DFT results

ScAgZrS$_{4}$ (scandium silver zirconium sulfide) in Imma, no. 74 by r2SCAN+rVV10 → unit cell volume 611.0 Å³, number of atoms in the cell 28
SrRuO$_{4}$ (strontium ruthenium oxide) in I4$_{1}$/a, no. 88 by r2SCAN → unit cell volume (24 atoms) 349.9 Å³
Sr-Y-Ga compound SrYGa$_{4}$ in I$\bar{4}$m2, no. 119 by r2SCAN → unit cell volume (Z = 2) 273.2 Å³, volume per atom 22.77 Å³
Pb2O3 in R-3c by r2SCAN → unit cell volume (hexagonal axes, 60 atoms) 1077 Å³
Na$_{2}$MgTiS$_{4}$ (sodium magnesium titanium sulfide) in P2, no. 3 by r2SCAN → unit cell volume 152.2 Å³, number of atoms in the cell 8
Ge5Si in Imm2 by PET-MAD-S 1.6 (machine-learned potential) → unit cell volume 268.8 Å³, number of formula units Z 2
FeSbO4 in Cmmm by r2SCAN+U → unit cell volume 133.4 Å³, number of atoms in the cell 12, volume per atom 11.12 Å³
Na$_{3}$CrO$_{4}$ (sodium chromium oxide) in I$\bar{4}$2m, no. 121 by PBEsol → unit cell volume (Z = 2) 218.5 Å³, volume per atom 13.66 Å³